{"compound": "Ca2MnO3", "space_group": "Immm", "method": "HSEsol", "unit-cell volume (Z = 2) [Å³]": 146.6}
{"compound": "tetragonal LiCuS", "space_group": "P42/mmc", "method": "PBEsol", "unit-cell volume (Z = 2) [Å³]": 83.41}
{"compound": "CsCuGe2", "space_group": "P42/mmc", "method": "r²SCAN", "volume of the conventional unit cell (Z = 2) [Å³]": 394.0}
{"compound": "tetragonal PtCu3", "space_group": "I4/mmm", "method": "r²SCAN", "unit cell volume [Å³]": 200.0, "number of formula units Z": 4}
{"compound": "orthorhombic Zr3Pt4Si4", "space_group": "Immm", "method": "SCAN+rVV10", "unit cell volume (Z = 2) [Å³]": 348.2, "volume per atom [Å³]": 15.83}
{"compound": "InSc2AlN4", "space_group": "P-4m2", "method": "MACE-MPA-0 (machine-learned potential)", "volume of the conventional unit cell (8 atoms) [Å³]": 110.3}
{"compound": "monoclinic GaCrS2", "space_group": "Cm", "method": "r²SCAN+rVV10", "conventional cell volume [Å³]": 312.2, "number of atoms in the cell": 16}
{"compound": "monoclinic Tl3PaSe4", "space_group": "P2/c", "method": "r²SCAN+rVV10", "volume of the unit cell (Z = 2) [Å³]": 497.3, "volume per atom [Å³]": 31.08}
{"compound": "triclinic C12H13N3O", "space_group": "P-1", "method": "r²SCAN+rVV10", "unit cell volume [Å³]": 516.8, "number of formula units Z": 2}
{"compound": "orthorhombic K4Mg2SnSi", "space_group": "Amm2", "method": "PBEsol", "conventional cell volume [Å³]": 572.5, "number of formula units Z": 2, "volume per atom [Å³]": 35.78}
{"compound": "tetragonal Sr2MgIr3Ga4", "space_group": "P-4m2", "method": "r²SCAN", "conventional cell volume [Å³]": 197.8, "number of atoms in the cell": 10}
{"compound": "cubic Zn4SI6", "space_group": "F-43m", "method": "r²SCAN+rVV10", "volume of the unit cell (44 atoms) [Å³]": 1557}
{"compound": "rhombohedral Pb5S2Se2Te", "space_group": "R-3m", "method": "PBEsol", "volume of the conventional unit cell (hexagonal axes) [Å³]": 845.6, "number of formula units Z": 3, "volume per atom [Å³]": 28.19}
{"compound": "tetragonal ordered Rb2Sr2As0.5P0.5Bi", "space_group": "I4mm", "method": "TM", "volume of the unit cell (24 atoms) [Å³]": 1007}
{"compound": "pyrite-type FeSe2", "method": "MACE-MPA-0 (machine-learned potential)", "volume of the unit cell (12 atoms) [Å³]": 191.1, "volume per atom [Å³]": 15.92}
{"compound": "rhombohedral KYMg17", "space_group": "R3m", "method": "r²SCAN", "volume of the conventional unit cell (hexagonal axes, 57 atoms) [Å³]": 1433}
{"compound": "orthorhombic TaW", "space_group": "Cmmm", "method": "RPBE", "conventional cell volume (4 atoms) [Å³]": 69.07}
{"compound": "β-Nb2N", "space_group": "P-31m", "method": "PBEsol", "unit cell volume (9 atoms) [Å³]": 118.7}
{"compound": "monoclinic Zn2HgGe3As6", "space_group": "C2", "method": "HSE06", "volume of the conventional unit cell [Å³]": 567.1, "number of formula units Z": 2}
{"compound": "PtAl5", "space_group": "P-3m1", "method": "rev-vdW-DF2", "conventional cell volume [Å³]": 96.56, "number of formula units Z": 1, "volume per atom [Å³]": 16.09}
{"compound": "XA-type Fe2CoSi", "method": "AM05", "volume of the unit cell [Å³]": 168.4, "number of formula units Z": 4}
{"compound": "tetragonal LaCo2SiGe", "space_group": "I4mm", "method": "HSE12s+SOC", "volume of the conventional unit cell (Z = 2) [Å³]": 162.6, "volume per atom [Å³]": 16.26}
{"compound": "hexagonal CaHf2ZrN4", "space_group": "P63/mmc", "method": "r²SCAN", "unit cell volume [Å³]": 197.9, "number of atoms in the cell": 16}
{"compound": "rhombohedral Pb4CdSeTe4", "space_group": "R3m", "method": "PBE", "cell volume (hexagonal axes) [Å³]": 987.6, "number of formula units Z": 3, "volume per atom [Å³]": 32.92}
{"compound": "tetragonal Sr2CaAl", "space_group": "P4mm", "method": "vdW-DF", "unit-cell volume (4 atoms) [Å³]": 157.6}
{"compound": "V2InN", "space_group": "R-3m", "method": "rVV10", "unit cell volume (hexagonal axes) [Å³]": 163.7, "number of formula units Z": 3, "volume per atom [Å³]": 13.64}
{"compound": "rhombohedral Sc2ZnSnO6", "space_group": "R3", "method": "r²SCAN", "unit cell volume (hexagonal axes) [Å³]": 347.8, "number of atoms in the cell": 30}
{"compound": "tetragonal Zn4O3Te", "space_group": "I-42m", "method": "MACE-MPA-0 (machine-learned potential)", "unit cell volume (Z = 2) [Å³]": 246.4}
{"compound": "tetragonal AgAl3Bi2Se2", "space_group": "P-4m2", "method": "PBEsol", "volume of the unit cell [Å³]": 223.0, "number of formula units Z": 1, "volume per atom [Å³]": 27.88}
{"compound": "orthorhombic ordered Sc0.5Al0.5N", "space_group": "Pna21", "method": "HSE06", "unit cell volume [Å³]": 193.1, "number of atoms in the cell": 16}
{"compound": "epsilon-Ti2N", "space_group": "P42/mnm", "method": "r²SCAN", "conventional cell volume (6 atoms) [Å³]": 73.62}
{"compound": "tetragonal FeCo2Al3", "space_group": "I4/mmm", "method": "PET-OMat-S (machine-learned potential)", "cell volume V (Z = 4) [Å³]": 279.3, "volume per atom [Å³]": 11.64}